First-principles data

| Formula | Symmetry | Case | Method | Lowest zone-centre optic mode frequency (negative when imaginary) [cm⁻¹] |
|---|---|---|---|---|
| SrPb<sub>2</sub>Bi | No. 123 | +1.6% biaxial strain parallel to (110), zero out-of-plane strain | PET-OMat-S (machine-learned potential) | 12.60 |